| Crystal | Symmetry | Method | Result |
|---|---|---|---|
| PdV3S6 | P-1, #2 | r²SCAN | distance between the nearest vanadium and sulfur atoms 2.28 Å; distance between the nearest palladium and sulfur atoms 2.42 Å |
| BaCu2SnSe4 | Ama2, #40 | r²SCAN+rVV10 | distance between the nearest copper and selenium atoms 2.42 Å; distance between the nearest tin and selenium atoms 2.55 Å; distance between the nearest barium and selenium atoms 3.32 Å |
| CuCdBr4 | P2_1/c, #14 | r²SCAN+U+rVV10 | distance between the nearest copper and bromine atoms 2.46 Å; distance between the nearest cadmium and bromine atoms 2.72 Å |
| LiCu3HfS4 | P-43m | r²SCAN | distance between the nearest hafnium and sulfur atoms 2.37 Å; distance between the nearest copper and sulfur atoms 2.40 Å; distance between the nearest lithium and sulfur atoms 2.46 Å |
| TlAgCoBr4 | I-4 | r²SCAN+U+rVV10 | distance between the nearest cobalt and bromine atoms 2.45 Å; distance between the nearest silver and bromine atoms 2.68 Å; distance between the nearest thallium and bromine atoms 3.25 Å |
| Ba6Mg7H26 | Immm, #71 | r²SCAN | distance between the nearest magnesium and hydrogen atoms 1.90 Å; distance between the nearest barium and hydrogen atoms 2.62 Å |
| Li2VOF4 | Cc, #9 | r²SCAN+U | distance between the nearest vanadium and oxygen atoms 1.64 Å; distance between the nearest lithium and fluorine atoms 1.87 Å; distance between the nearest vanadium and fluorine atoms 1.90 Å |
| C12H13N3O5 | P-1, #2 | r²SCAN+rVV10 | C–C nearest-neighbor distance 1.38 Å |
| Rb2TlYCl6 | P21/c | r²SCAN+rVV10 | distance between the nearest yttrium and chlorine atoms 2.63 Å; distance between the nearest thallium and chlorine atoms 3.09 Å; distance between the nearest rubidium and chlorine atoms 3.23 Å |
| AgCO3 | C2/c, #15 | r²SCAN | distance between the nearest carbon and oxygen atoms 1.27 Å; distance between the nearest silver and oxygen atoms 2.16 Å |
| La2ScPt4Ge3 | P-4m2 | r²SCAN | distance between the nearest platinum and germanium atoms 2.48 Å; distance between the nearest scandium and platinum atoms 2.65 Å; distance between the nearest lanthanum and germanium atoms 3.28 Å |
| Ca2NiRhGe4 | Amm2, #38 | r²SCAN | distance between the nearest nickel and germanium atoms 2.45 Å; distance between the nearest rhodium and germanium atoms 2.51 Å; distance between the nearest calcium and nickel atoms 2.96 Å; distance between the nearest calcium and rhodium atoms 2.98 Å |
| Mg2MnSc2S6 | C2/m, #12 | r²SCAN | distance between the nearest manganese and sulfur atoms 2.50 Å; distance between the nearest scandium and sulfur atoms 2.56 Å; distance between the nearest magnesium and sulfur atoms 2.59 Å |
| BaCa2 | Immm | r²SCAN | distance between the nearest barium and calcium atoms 4.06 Å |
| LiCmF4 | I4_1/a, #88 | r²SCAN | distance between the nearest lithium and fluorine atoms 1.89 Å; shortest Cm–F bond length 2.34 Å |
| Mg8Pd2Sn3 | Cmmm | r²SCAN | distance between the nearest magnesium and palladium atoms 2.71 Å; Mg–Mg nearest-neighbor distance 2.80 Å; distance between the nearest magnesium and tin atoms 2.92 Å |
| Na5Co2S4Br | I4mm, #107 | r²SCAN | distance between the nearest cobalt and sulfur atoms 2.31 Å; distance between the nearest sodium and sulfur atoms 2.85 Å; distance between the nearest sodium and bromine atoms 2.90 Å |
| Hf2TiN3 | I4/mmm, #139 | r²SCAN | distance between the nearest hafnium and nitrogen atoms 2.13 Å; distance between the nearest titanium and nitrogen atoms 2.22 Å |
| Cs2AgIrF6 | Fm-3m | r²SCAN | distance between the nearest iridium and fluorine atoms 2.03 Å; distance between the nearest silver and fluorine atoms 2.42 Å; distance between the nearest cesium and fluorine atoms 3.15 Å |
| Fe2Ni2Ir5 | C2/m, #12 | r²SCAN | distance between the nearest nickel and iridium atoms 2.59 Å; distance between the nearest iron and iridium atoms 2.62 Å; Ir–Ir nearest-neighbor distance 2.63 Å |
| Pr2Rh3Ge | R-3m, #166 | r²SCAN | distance between the nearest rhodium and germanium atoms 2.60 Å; distance between the nearest praseodymium and rhodium atoms 2.96 Å |
| (C6H8N2)(C6Br2F4) | P-1, #2 | r²SCAN+rVV10 | distance between the nearest carbon and hydrogen atoms 1.08 Å; distance between the nearest carbon and fluorine atoms 1.33 Å; distance between the nearest carbon and nitrogen atoms 1.33 Å; C–C nearest-neighbor distance 1.39 Å; distance between the nearest carbon and bromine atoms 1.88 Å |
| Cs3AgPb2Br9 | P-3m1, #164 | r²SCAN+rVV10 | distance between the nearest silver and bromine atoms 2.73 Å; distance between the nearest lead and bromine atoms 2.86 Å; distance between the nearest cesium and bromine atoms 3.98 Å |
| Zr3C2Sb | P6_3/mmc, #194 | r²SCAN | distance between the nearest zirconium and carbon atoms 2.28 Å; distance between the nearest zirconium and antimony atoms 3.03 Å |
| CoSn2Br6 | C2/c, #15 | r²SCAN+U+rVV10 | distance between the nearest cobalt and bromine atoms 2.43 Å; distance between the nearest tin and bromine atoms 2.72 Å |
| Cs3NpO2Cl4 | C2/c, #15 | r²SCAN+U | distance between the nearest neptunium and oxygen atoms 1.82 Å; distance between the nearest neptunium and chlorine atoms 2.78 Å; distance between the nearest cesium and oxygen atoms 3.09 Å |
| Mn2V4O9 | C2/c, #15 | r²SCAN+U | distance between the nearest vanadium and oxygen atoms 1.87 Å; distance between the nearest manganese and oxygen atoms 2.06 Å |
| CaSnVF6 | P-31c, #163 | r²SCAN+U | distance between the nearest vanadium and fluorine atoms 2.09 Å; distance between the nearest calcium and fluorine atoms 2.26 Å; distance between the nearest tin and fluorine atoms 2.42 Å |
| Fe4Ni7Pd | P-1, #2 | r²SCAN | distance between the nearest iron and nickel atoms 2.40 Å; Ni–Ni nearest-neighbor distance 2.46 Å; distance between the nearest nickel and palladium atoms 2.52 Å |
| CsKTl2Br4 | P2/m, #10 | r²SCAN+rVV10 | distance between the nearest thallium and bromine atoms 3.28 Å; distance between the nearest potassium and bromine atoms 3.36 Å; distance between the nearest cesium and bromine atoms 3.48 Å |
| KHg2CoO4 | I222, #23 | r²SCAN+U | distance between the nearest cobalt and oxygen atoms 1.87 Å; distance between the nearest mercury and oxygen atoms 2.06 Å; distance between the nearest potassium and oxygen atoms 2.89 Å |
| Sr2MgIn4Al3 | P-4m2, #115 | r²SCAN | distance between the nearest indium and aluminum atoms 2.68 Å; distance between the nearest magnesium and indium atoms 2.86 Å; distance between the nearest strontium and aluminum atoms 3.53 Å |